Simulation summary

formula & symmetry & functional & remark & result \\
\hline
orthorhombic copper metagermanate & - & LDA & not the ground state; doubtful & unit cell volume 114.1 Å³; number of formula units Z 2 \\
Sn3ZnO4 & P-1 & MACE-MPA-0 (machine-learned potential) & doubtful: it relaxed to a cell whose proportions differ from the given one's by over 8% & cell volume V (Z = 2) 319.1 Å³ \\
Cd2HgTe3 & Imm2 & SevenNet-0 (machine-learned potential) & - & unit cell volume (12 atoms) 439.4 Å³; volume per atom 36.62 Å³ \\
orthorhombic osmium diboride & - & r²SCAN & - & unit-cell volume (Z = 2) 54.90 Å³ \\
MoCu5 & R-3c & PBEsol & - & cell volume (hexagonal axes, Z = 6) 436.3 Å³ \\
LaBr2 & R3m & optB88-vdW & - & unit cell volume (hexagonal axes) 302.5 Å³; number of atoms in the cell 9; volume per atom 33.61 Å³ \\
Sc2ZrN2 & R-3m & optB88-vdW & - & volume of the unit cell (hexagonal axes) 216.6 Å³; number of formula units Z 3 \\
PdNiGeSi & Pmn21 & PBEsol & - & volume of the conventional unit cell (Z = 2) 111.2 Å³ \\
In4WO5 & P21 & r²SCAN & - & unit-cell volume 336.0 Å³; number of formula units Z 2 \\
Ac2SnTe4Se3 & Amm2 & r2SCAN+rVV10 & - & cell volume V (Z = 2) 619.4 Å³ \\
MoPt2SeS4Te & P1 & rev-vdW-DF2 & - & cell volume (Z = 1) 191.2 Å³ \\
Sr2Zn2SiN4 & Ccce & r²SCAN & - & cell volume V 477.4 Å³; number of atoms in the cell 36 \\
double perovskite Ca2MnWO6 & - & r2SCAN+U & - & volume of the conventional unit cell 240.8 Å³; number of formula units Z 2 \\
LaNi3 & R-3m & r²SCAN & - & cell volume V (hexagonal axes, Z = 9) 540.7 Å³; volume per atom 15.02 Å³ \\
Hf6CO & P312 & PBE & - & volume of the unit cell (8 atoms) 143.1 Å³ \\
ScGaS3 & P3m1 & PET-OMAD-S+D3(BJ) (machine-learned potential) & - & unit-cell volume 98.98 Å³; number of atoms in the cell 5; volume per atom 19.80 Å³ \\